rhombohedral CaMgO6Pt2 [R3, No. 146]; r²SCAN; volume of the unit cell (hexagonal axes, 30 atoms): 338.9 Å³
triclinic NbO2 (niobium dioxide) [P-1, No. 2]; MACE-MPA-0 (machine-learned potential); volume of the unit cell: 119.5 Å³; number of atoms in the cell: 9; volume per atom: 13.27 Å³
Ba4SbTeI2 [P2/m]; r2SCAN+rVV10; volume of the unit cell (8 atoms): 347.9 Å³; volume per atom: 43.49 Å³
corundum-type indium sesquioxide [R-3c, No. 167]; PBEsol; volume of the unit cell (hexagonal axes): 380.1 Å³; number of atoms in the cell: 30
triclinic CuV2O6 (copper metavanadate) [P-1, No. 2]; MACE-MPA-0 (machine-learned potential); volume of the unit cell (9 atoms): 121.5 Å³
HP1-silicon disulfide; HSE06+D3; volume of the unit cell (12 atoms): 287.1 Å³; volume per atom: 23.93 Å³
BaCa3Te4 [Pm-3m]; PBEsol; volume of the unit cell: 275.0 Å³; number of formula units Z: 1
brannerite-type magnesium metavanadate; revPBE (remark: it relaxed far from the starting structure); volume of the unit cell (Z = 2): 322.4 Å³
tetragonal Al6Co3NiTi2 [I4mm, No. 107]; HISS; volume of the unit cell: 303.8 Å³; number of atoms in the cell: 24; volume per atom: 12.66 Å³
Pb4Ge3Sn [Cmm2]; r²SCAN; volume of the unit cell (16 atoms): 535.6 Å³
orthorhombic In5Sc3 [Cmmm, No. 65]; BEEF-vdW; volume of the unit cell: 373.0 Å³; number of atoms in the cell: 16
Ac2Cu2O5 [Pbam]; r2SCAN+U; volume of the unit cell (Z = 4): 484.9 Å³; volume per atom: 13.47 Å³